Simulation summary

DFT-r2SCAN run on Mg4In2N (I41/amd, no. 141) (remark: metallic, and in good metals electrons carry most of the heat) finished: electronic thermal conductivity from the Wiedemann–Franz law at 300 K = 63 W/m·K, B/G = 1.34, longitudinal speed of sound = 5.45 km s⁻¹, transverse speed of sound = 3.33 km s⁻¹, average sound velocity = 3.68 km s⁻¹, characteristic Debye temperature Θ = 417 K, κph,min = 0.98 W/m·K